{"compound": "Sr2SnRuO6", "space_group": "I4/m", "method": "optB86b-vdW", "remark": "another spin order may be lower", "net magnetic moment [μB per formula unit]": 2.0}
{"compound": "MgNi2O3", "space_group": "R3m", "method": "r2SCAN+U", "net magnetic moment [μB per formula unit]": 0.00}
{"compound": "KFeO6Cl", "space_group": "P312", "method": "LDA+U", "remark": "another spin order may be lower", "net magnetic moment [μB per formula unit]": 2.00}
{"compound": "ZrVSi", "space_group": "I4/mmm", "method": "DFT (PBE)", "net magnetic moment [μB per formula unit]": 0.00}